crystal  space group  theory  result
OsLa6CaI12  R-3  r2SCAN+rVV10  volume dependence of the magnetic moment, ∂ln m/∂ln V 0.12; inverse volume compressibility 17.6 GPa
GaMn2BiS6  P2_1/m  r²SCAN  volume dependence of the magnetic moment, ∂ln m/∂ln V 0.20
Pt5MnP  P4/mmm  r²SCAN  volume dependence of the magnetic moment, ∂ln m/∂ln V 0.23; inverse volume compressibility 227 GPa
Mn3Sr2Sb2O2  I4/mmm  r²SCAN  volume dependence of the magnetic moment, ∂ln m/∂ln V 0.29; inverse volume compressibility 59.6 GPa
Rh2Fe2Cr  C2/c  r²SCAN  volume dependence of the magnetic moment, ∂ln m/∂ln V 0.90; inverse volume compressibility 177 GPa
Sr5Sn3F  I4/mcm  r²SCAN  volume dependence of the magnetic moment, ∂ln m/∂ln V 0.43; inverse volume compressibility 34.2 GPa
CeHg2  P6/mmm  r²SCAN  volume dependence of the magnetic moment, ∂ln m/∂ln V 0.43; inverse volume compressibility 54.7 GPa
Sn2In3CoSc3  P-62m  r²SCAN  volume dependence of the magnetic moment, ∂ln m/∂ln V 3.59; inverse volume compressibility 74.4 GPa
VPt3  Pm-3m  r²SCAN  volume dependence of the magnetic moment, ∂ln m/∂ln V 1.05; inverse volume compressibility 249 GPa
LaMnCuC  P4/nmm  r²SCAN  volume dependence of the magnetic moment, ∂ln m/∂ln V 1.39; inverse volume compressibility 93.7 GPa
GaCdGd  P-62m  r²SCAN  volume dependence of the magnetic moment, ∂ln m/∂ln V 0.04; inverse volume compressibility 71.9 GPa
AlCr4B6 MAB phase  -  r²SCAN  volume dependence of the magnetic moment, ∂ln m/∂ln V 2.68; inverse volume compressibility 227 GPa
RhAg3F7  Cm  r²SCAN  volume dependence of the magnetic moment, ∂ln m/∂ln V -0.07; inverse volume compressibility 41.5 GPa
MnFe3Si8  P4/mmm  r²SCAN  volume dependence of the magnetic moment, ∂ln m/∂ln V 3.21; inverse volume compressibility 191 GPa
RuCa3O6  P2_1/c  r²SCAN  volume dependence of the magnetic moment, ∂ln m/∂ln V 0.12; inverse volume compressibility 129 GPa
Zn2IrBa8  C2/m  r2SCAN+rVV10  volume dependence of the magnetic moment, ∂ln m/∂ln V -0.36; inverse volume compressibility 10.9 GPa